Calculated properties

Cd3Pb3Se2Te4 in Cm by DFT (PBEsol) → unit-cell volume 763.0 Å³, number of formula units Z 2, volume per atom 31.79 Å³
Ge1 Ir3 Mg2 in No. 166 by DFT (PBEsol) → unit-cell volume (hexagonal axes, 18 atoms) 286.9 Å³
As3 Bi1 Ga4 in No. 25 by GFN1-xTB (tight binding) → unit-cell volume 217.3 Å³, number of formula units Z 1
chalcopyrite CdSnAs2 by AM05 → unit-cell volume 451.8 Å³, number of formula units Z 4
Ta5Sn in Cmmm by DFT (PBEsol) → unit-cell volume (Z = 2) 217.0 Å³
AlB2-type ZrB2 in No. 191 by r2SCAN meta-GGA → unit-cell volume 30.87 Å³, number of formula units Z 1
S1 Se1 W1 in No. 156 by DFT-LDA → unit-cell volume 217.9 Å³, number of formula units Z 4
Ca2 Cl6 Pb1 in No. 12 by r2SCAN+rVV10 → unit-cell volume (18 atoms) 484.0 Å³, volume per atom 26.89 Å³